## CaGeO3 wollastonite (P-1), gap: HSE06, wavelength: 589, thickness: 500
r2SCAN with independent particles and HSE06's gap results
polarization anisotropy of the absorption onset: 0.14 eV
absorption coefficient at 589 nm: 0.00 per μm
maximum theoretical power conversion efficiency (PCE) of a solar absorber layer 500 nm thick: 0.0 %
independent-particle electronic dielectric constant: 2.85
Abbe value: 51.2

## Ga2Se5 (C2/m)
r2SCAN with independent particles and HSE06's gap results
polarization anisotropy of the absorption onset: 0.29 eV
independent-particle electronic dielectric constant: 9.99
maximum theoretical power conversion efficiency (PCE) of a solar absorber layer 500 nm thick: 14.0 %
absorption coefficient at 589 nm: 0.00 per μm

## LiInSi2O6 pyroxene, gap: HSE06, wavelength: 589, thickness: 500
r2SCAN with independent particles and HSE06's gap results
polarization anisotropy of the absorption onset: 0.59 eV
absorption coefficient at 589 nm: 0.00 per μm
maximum theoretical power conversion efficiency (PCE) of a solar absorber layer 500 nm thick: 0.0 %
independent-particle electronic dielectric constant: 2.77
Abbe value: 65.1